First-principles data

Within r2SCAN+rVV10, CsK2In3Cl6 [C2/m] is found to have a volume per atom of 32.4 A^3/atom.